Computed values

MACE-MPA-0 (machine-learned potential) run on Cu8Ru (space group I4/mmm) finished: enthalpy of formation = 0.1 eV atom⁻¹
r2SCAN+rVV10 run on CaThBr6 (space group Pmma) finished: enthalpy of formation = -2.1 eV atom⁻¹
r2SCAN+U run on Na2TlCeBr6 (space group R3) finished: enthalpy of formation = -1.8 eV atom⁻¹
MACE-MPA-0 (machine-learned potential) run on CSe2 (space group R-3c) (remark: doubtful: it includes the strain energy of another functional's geometry) finished: enthalpy of formation = 0.6 eV atom⁻¹
DFT (r2SCAN) run on AgZn2InS4 (space group I-42m) finished: enthalpy of formation = -0.8 eV atom⁻¹
DFT (r2SCAN) run on CaCu2In3 (space group P6/mmm) finished: enthalpy of formation = -0.2 eV atom⁻¹
rVV10 run on HfMo2O8 (space group P-3m1) (remark: doubtful: it relaxed to a cell whose proportions differ from the given one's by over 8%) finished: enthalpy of formation = -2.5 eV atom⁻¹
DFT (r2SCAN) run on RhNbO4 (space group P21) finished: enthalpy of formation = -2.1 eV atom⁻¹
DFT (r2SCAN) run on ThRu3 (space group P4/mbm) finished: enthalpy of formation = -0.2 eV atom⁻¹
r2SCAN+rVV10 run on SrAuSb (space group P63/mmc) finished: enthalpy of formation = -1.0 eV atom⁻¹
PET-OMat-S (machine-learned potential) run on Ir4Pt5 (space group I4/mmm) finished: enthalpy of formation = 0.1 eV atom⁻¹
LAK run on KScSe2 (space group P4/mbm) finished: enthalpy of formation = -1.5 eV atom⁻¹
DFT (r2SCAN) run on Sc6InAs2Te3 (space group C2/m) finished: enthalpy of formation = -1.3 eV atom⁻¹
hybrid DFT (HSE06) run on Zr3Hf3Ge2P (space group P-62m) (remark: doubtful: it includes the strain energy of another functional's geometry) finished: enthalpy of formation = -1.0 eV atom⁻¹
DFT (r2SCAN) run on In6WO12 (space group R-3) finished: enthalpy of formation = -1.9 eV atom⁻¹
r2SCAN+rVV10 run on Hg4SeS3 (space group Pmn21) finished: enthalpy of formation = -0.2 eV atom⁻¹
DFT (r2SCAN) run on Nb2VC2 (space group R-3m), spin polarization neglected finished: enthalpy of formation = -0.6 eV atom⁻¹
MACE-MPA-0 (machine-learned potential) run on Ti2AlSi2 (space group Immm) finished: enthalpy of formation = -0.6 eV atom⁻¹
DFT (r2SCAN) run on NaPtIn5 (space group P4/mmm) finished: enthalpy of formation = -0.3 eV atom⁻¹
DFT (r2SCAN) run on Rb2UO2Cl4·2H2O (space group P-1) finished: enthalpy of formation = -1.9 eV atom⁻¹
DFT (r2SCAN) run on CaGeAs (space group P4/nmm) finished: enthalpy of formation = -0.8 eV atom⁻¹
PET-OMat-S (machine-learned potential) run on Rh4Pt (space group R-3m) finished: enthalpy of formation = 0.0 eV atom⁻¹
r2SCAN+rVV10 run on GdI3 (space group C2/m) finished: enthalpy of formation = -1.6 eV atom⁻¹; vs observed: GdI3 (hexagonal, R-3): formation enthalpy = -594.1 kJ/mol (298 K)
DFT (r2SCAN) run on InAlO3 (space group R3c) finished: enthalpy of formation = -2.5 eV atom⁻¹
hybrid DFT (HSE06) run on BaZn2GeAs (space group I4mm) finished: enthalpy of formation = -0.5 eV atom⁻¹
DFT (r2SCAN) run on RbH (space group Pm-3m) finished: enthalpy of formation = -0.2 eV atom⁻¹; vs observed: RbH (rock-salt, Fm-3m): formation enthalpy = -12 kcal/mol (298 K)
DFT (r2SCAN) run on HfTa5Ru6 (space group Cmmm) finished: enthalpy of formation = -0.4 eV atom⁻¹
optB88-vdW run on perovskite BaZrS3 (space group Pnma) finished: enthalpy of formation = -2.0 eV atom⁻¹
vdW-DF-C09 run on Sr4MgIn3 (space group R-3m) (remark: doubtful: it includes the strain energy of another functional's geometry) finished: enthalpy of formation = -0.5 eV atom⁻¹
DFT (LDA) run on SrHgIn3 (space group I4mm) (remark: doubtful: it includes the strain energy of another functional's geometry) finished: enthalpy of formation = -0.4 eV atom⁻¹
DFT (r2SCAN) run on TiTaPt2 (space group P4/mmm) finished: enthalpy of formation = -0.8 eV atom⁻¹
hybrid DFT (HSE06) run on W4Pt (space group R-3m) (remark: doubtful: it includes the strain energy of another functional's geometry) finished: enthalpy of formation = 0.2 eV atom⁻¹